First-principles data

UNaCs₂Br₆ (Fm-3m, No. 225)
functional: HSE06
calculated energy gap: 3.0 eV